Computed values

crystal, symmetry, theory, hole effective mass in the lightest direction [m₀], highest hole effective mass in any crystal direction [m₀], hole DOS mass [m₀], energy separation between the highest and second-highest valence bands at the VBM k-point [eV], smallest energy separation to the next band among states near the valence band maximum [eV], depth of the highest opposite-spin valence state below the valence band maximum [eV]
K2TlAlS4, "I-4, No. 82", r2SCAN, 1.00, 2.51, 1.58, 0.48, 0.39, 0.00